Computed values

r2SCAN+rVV10 with HSE06 band edges predicts that an I-on-Te antisite in BiITe (space group P2_1/m, #11) has a transition level above valence band (+1/-1) of 1.47 eV and a transition level below conduction band (+1/-1) of 0.25 eV.

r2SCAN predicts that the neutral Cu vacancy in Al4CuNi15 (space group P4/mmm, #123) (copper chemical potential at its upper limit) has a unrelaxed formation energy of 1.62 eV and a change of net moment of 0.6 μB.

r2SCAN gives ZrRhCu2 (space group I-4m2) a colour CIELAB (L*) of 80, a colour CIELAB (a*) of -2, a colour CIELAB (b*) of 2 and a colour CIELAB (C*) of 3.

r2SCAN predicts that FeB2 (space group Pnma) (at 15 GPa) has a lowest optical phonon at the zone centre (negative if imaginary) of 268.9 cm⁻¹, a mean lattice thermal conductivity at 300 K of 69.22 W/(m K) and a mean lattice thermal conductivity at 300 K with a single isotope of each element of 72.72 W/(m K).

HSE06 predicts that a B dopant on a Si site complexed with a B dopant on a Si site in HfO4Si (space group I4_1/amd, #141) (remark: the host may rearrange around B_Si–B_Si(+1); a lower state of B_Si–B_Si(+1) may be missing) has a binding energy (positive if they attract) (Fermi level at the valence band's top) of 1.12 eV.

r2SCAN predicts that Ag2F6InNa (space group P2_1/c, #14) has an electrons per atom (filled shells, Ag 4d) of 10, a band centre from the valence band top (filled shells, Ag 4d) of -0.58 eV, an electrons per atom (filled shells, In 5s) of 0.4, a band centre from the valence band top (filled shells, In 5s) of -6.02 eV, an electrons per atom (filled shells, In 5p) of 0.6 and a band centre from the valence band top (filled shells, In 5p) of -4.52 eV.

r2SCAN shifted to the HSE06 gap predicts that Mg2Na3O6Ru (space group C2/m, #12) has a refractive index at 589 nm (perpendicular to the ab plane) of 2.02, a refractive index at 589 nm (along a) of 2.18 and a refractive index at 589 nm (along b) of 2.21.

r2SCAN gives C4CoHgN4Se4 (space group I-4, #82) a field gradient Vzz (Co) of 0.29 ×10²¹ V/m², a field gradient's asymmetry (Co) of 0.00, a quadrupole coupling size (Co) of 2.93 MHz, a highest NQR line (Co) of 0.628 MHz and a field gradient's asymmetry (C) of 0.00.